FeCoGa (I4mm, No. 107)
functional: r2SCAN
remark: other calculations of this phase find no net moment
magnetic moment: 4.33 μB per formula unit

Pd2Ni3 (R-3m)
functional: r2SCAN
remark: other calculations of this phase find no net moment
magnetic moment: 2.87 μB per formula unit

YZn3GaBi4 (P1)
functional: r²SCAN+rVV10
magnetic moment: 0.00 μB per formula unit

CuCoCr$_{2}$Te$_{6}$ (Cm, No. 8)
functional: r²SCAN+rVV10
remark: the magnetic order is undecided
magnetic moment: 0.00 μB per formula unit

Y3Cu4Ge4 (Immm)
functional: r²SCAN+rVV10
magnetic moment: 0.00 μB per formula unit

Y$_{3}$SbO$_{7}$ (Cmcm, No. 63)
functional: HSE06
magnetic moment: 0.00 μB per formula unit

Ba$_{3}$Ga$_{3}$N$_{5}$ (P$\bar{1}$, No. 2)
functional: HSE06
magnetic moment: 0.00 μB per formula unit

Cs₂Pb₂UTe₆ (C2/m)
functional: r²SCAN+rVV10
magnetic moment: 0.00 μB per formula unit